Calculated properties

At the band alignment (HSE06, as a correction to r²SCAN+rVV10) level, the 3R delafossite YCuO₂(011̄2) surface (against: GaAs) shows a HSE06 conduction band offset relative to GaAs for the most stable surface of 2.47 eV, a HSE06 valence band offset (hole barrier) from GaAs at the most stable surface of 0.02 eV and a lowest carrier injection barrier from GaAs calculated with the HSE06 hybrid functional of 0.02 eV.